Within r²SCAN, RbBa2PtO4 in I4/mmm, #139 is found to have an energy above hull (E_hull) of 41 meV atom⁻¹, a cohesive energy of 4.68 eV/atom, a mass per unit volume of 7.02 g cm⁻³ and a formation energy E_f calculated with spin–orbit coupling (SOC) of -1.959 eV/atom. KSc2InS4 in P-6m2, #187 was studied in r²SCAN, where its energy above hull (E_hull) equals 35 meV atom⁻¹, its cohesive energy equals 4.66 eV/atom and its mass per unit volume equals 3.39 g cm⁻³. C26H16N8O4 in P-1, #2 was studied in r2SCAN+rVV10, where its energy above hull (E_hull) equals 222 meV atom⁻¹, its cohesive energy equals 5.44 eV/atom and its mass per unit volume equals 1.69 g cm⁻³. CsMnIn2Cl5 in I4/mcm was studied in r2SCAN+U+rVV10, where its energy above hull (E_hull) equals 53 meV atom⁻¹ and its mass per unit volume equals 3.76 g cm⁻³.